First-principles data

Q: What does DD-RSH-CAM give for a Cu-on-Dy antisite in Dy3CuGeSe7 (space group P63) (remark: further charges may be stable; 4f levels left out)?
A: The (−/2−) thermodynamic transition level above the valence band edge is 1.57 eV and the (−/2−) thermodynamic transition level below the conduction band edge is 0.71 eV.

Q: What does PET-MAD-S 1.6 (machine-learned potential) give for cubic Rb2NbCl6 (space group Fm-3m, No. 225)?
A: The formation energy per atom is -1.91 eV atom⁻¹.
Measurements on Rb2NbCl6 (Fm-3m) find a formation enthalpy of -1619 kJ/mol.

Task: estimate the r²SCAN+rVV10 result for monoclinic C10H4Br2O3 (space group P21/c, No. 14).
Answer: convex hull distance ΔE_hull 310 meV atom⁻¹, E_coh per atom 5.32 eV atom⁻¹ and theoretical density 2.40 g/cm^3

Task: estimate the r²SCAN+rVV10 result for the (0001) facet of rhombohedral TeSe2 (space group R-3m, No. 166) (outermost layer Se, subsurface Te).
Answer: work of cleavage 13.2 meV/Å² and mean in-plane tensile surface stress 0.0 N/m

Task: estimate the EAM (force field) result for tetragonal FeCoPt2 (space group P4/mmm, No. 123).
Answer: highest Gamma-point phonon wavenumber of the calculated cell 239.5 cm-1

Q: What does r²SCAN give for SrPd4As6 (space group C2/c)?
A: The partial DOS of Sr 4d states at E_F per eV and Sr atom is 0.005, the partial DOS of Pd 4d states at E_F per eV and Pd atom is 0.013, the partial DOS of As 4s states at E_F per eV and As atom is 0.004 and the partial DOS of As 4p states at E_F per eV and As atom is 0.033.

Task: estimate the r²SCAN+U result for rhombohedral Bi2CdMnO6 (space group R3, No. 146).
Answer: formation energy per atom -1.49 eV atom⁻¹

Task: estimate the r²SCAN result for Sc3CSb (space group Cmmm).
Answer: bulk modulus B_0 93 GPa

Q: What does r²SCAN give for hexagonal CoRh3 (space group P63/mmc, No. 194)?
A: The net magnetic moment μ is 0.96 μ_B/atom.

Task: estimate the r²SCAN result for monoclinic Ta3Te4 (space group C2/m, No. 12).
Answer: partial DOS of Ta 5d states at E_F per eV and Ta atom 0.80, partial DOS of Te 5s states at E_F per eV and Te atom 0.009 and partial DOS of Te 5p states at E_F per eV and Te atom 0.17

Q: What does r²SCAN+SOC give for electrons in orthorhombic LiInS2 (space group Pna21, No. 33)?
A: The Seebeck coefficient α for a doping density of 1e+18/cm³ at 600 K is -448 μV K⁻¹, the Seebeck coefficient α for a doping density of 1e+19/cm³ at 600 K is -254 μV K⁻¹ and the Seebeck coefficient α for a doping density of 1e+20/cm³ at 600 K is -96 μV K⁻¹.

Q: What does r²SCAN+rVV10 give for the (10-11) surface of ZnTe (space group P6422) (ending in half a plane of Zn over Zn and Te)?
A: The calculated surface bandgap E_g is 0.93 eV.

Q: What does r²SCAN+rVV10 give for melt-quenched amorphous Hf0.48La0.29Al0.23O1.74 (remark: a learned potential made the glass; this method failed its lab check; its conductivities tend to be low)?
A: The 600 K thermal conductivity by the Allen-Feldman (AF) method is 0.882 W/(m·K).

Task: estimate the HSE06 result for LiNbO3-type ZnSnO3 (space group R3c).
Answer: calculated bandgap energy 3.13 eV
Experiment gives it a band gap of 3.4 eV.

Task: estimate the r²SCAN result for orthorhombic Y3Ga3Ge2 (space group Cmcm, No. 63).
Answer: reflectance at 450 nm 49 %, reflectance at 550 nm 50 %, reflectance at 633 nm 51 % and reflectance at 650 nm 50 %

Q: What does r²SCAN with HSE06 band edges give for a substitutional indium impurity at the calcium site (In_Ca) in cotunnite-type CaH2 (space group Pnma, No. 62) (in the growth limit that most favours this defect) (remark: further charges may be stable)?
A: The ΔH_f (E_F = E_VBM + E_g/2) is 3.44 eV.

Task: estimate the r²SCAN+rVV10 result for cubic Rb3HTe (space group Pm-3m, No. 221).
Answer: theoretical density 3.75 g/cm^3, energy relative to competing phases -31 meV atom⁻¹ and E_coh per atom 2.33 eV atom⁻¹

Q: What does DD-PBE0 give for a substitutional platinum impurity at the hafnium site (Pt_Hf) in tetragonal perovskite SrHfO3 (x_Pt = 25%)?
A: The calculated maximum gap around the Fermi energy is 4.371 eV and the calculated energy separation between the highest filled and lowest empty states is 4.371 eV.
Measurements on undoped SrHfO3 (cubic perovskite, Pm-3m) find a band gap of 6.1 eV.

Task: estimate the r²SCAN+U result for cubic Cu3ZnNi4O12 (space group Im-3, No. 204).
Answer: intraband plasma frequency 2.54 eV, root-mean-square Fermi velocity 3.53 ×10⁵ m/s, product of resistivity and mean free path 27.5 ×10⁻¹⁶ Ω m² and transport spin polarization P_t 100 %

Q: What does r²SCAN+rVV10 give for a Pb (111) (Fm-3m)/Ba4Ta2O9 (0001) (P63/m) junction (remark: this method failed a lab check: work of separation)?
A: The ideal work of separation (W_sep) is 0.62 J m-2.

Task: estimate the r²SCAN result for Nowotny phase Nb5Si3N (remark: metallic, and in good metals electrons carry most of the heat).
Answer: bulk-to-shear modulus ratio 1.68, speed of sound (longitudinal) 7.38 km s⁻¹, shear-wave speed c_s 4.25 km s⁻¹, average speed of sound 4.72 km s⁻¹, characteristic Debye temperature Θ 576 K and κ_L,min 1.5 W/(m·K)

Q: What does r²SCAN give for the (110) facet of AlSb?
A: The E_surf is 0.65 J m-2.

Q: What does r²SCAN give for monoclinic Rb2WO4 (space group C2/m, No. 12)?
A: The elastic tensor component C11 is 53.9 GPa, the elastic tensor component C12 is 20.7 GPa, the elastic tensor component C13 is 17.9 GPa, the elastic tensor component C22 is 44.4 GPa, the elastic tensor component C23 is 12.9 GPa and the elastic tensor component C33 is 64.5 GPa.

Task: estimate the MACE-MPA-0 (machine-learned potential) result for orthorhombic BaPbHf2O6 (space group Pmm2, No. 25).
Answer: cell volume per atom 14.8 A^3/atom